monoclinic Ba$_3$Sr$_3$S$_2$Te$_2$Se$_2$ [P2/m]; DFT-PBEsol; volume of the unit cell (Z = 1) 406.5 Å³